When AgCd2InSe4 (space group I-42m) is calculated with HSE06 with spin–orbit coupling, the intrinsic Seebeck coefficient at 600 K with DOS scattering is -950 μV/K and the intrinsic Seebeck coefficient at 900 K with DOS scattering is -628 μV/K.
We ran r²SCAN with spin–orbit coupling on Y4SnTe4 (space group C2/m) (remark: The undoped crystal's own electrons and holes change the coefficient by 10 μV/K or more up to 10²⁰ per cm³ at 300 K, up to 10²⁰ at 600 K and up to 10²⁰ at 900 K, and the second set's often at heavier doping and lower temperature too. Those values, of which some even have their sign reversed, hang on the overlap, and on giving electrons and holes the same relaxation time. r2SCAN can close a real gap. HSE06 gives these bands no gap) and found that its intrinsic Seebeck coefficient at 300 K with DOS scattering is -13 μV/K, its intrinsic Seebeck coefficient at 600 K with DOS scattering is -15 μV/K and its intrinsic Seebeck coefficient at 900 K with DOS scattering is -20 μV/K.
We ran r²SCAN with spin–orbit coupling on As2S3 (space group C2/m) (remark: The undoped crystal's own electrons and holes change the coefficient by 10 μV/K or more up to 10¹⁹ per cm³ at 900 K, and the second set's often at heavier doping and lower temperature too. Those values hang on the gap, and on giving electrons and holes the same relaxation time. r2SCAN usually makes a gap too narrow) and found that its intrinsic Seebeck coefficient at 600 K with DOS scattering is -593 μV/K and its intrinsic Seebeck coefficient at 900 K with DOS scattering is -504 μV/K.
When Cu2ZnSiSe3S (space group Cm) is calculated with r²SCAN with spin–orbit coupling (remark: The undoped crystal's own electrons and holes change the coefficient by 10 μV/K or more up to 10¹⁸ per cm³ at 900 K, and the second set's often at heavier doping and lower temperature too. Those values hang on the gap, and on giving electrons and holes the same relaxation time. r2SCAN usually makes a gap too narrow. HSE06 gives these bands a gap of 1.75 eV), the intrinsic Seebeck coefficient at 600 K with DOS scattering is -826 μV/K and the intrinsic Seebeck coefficient at 900 K with DOS scattering is -537 μV/K.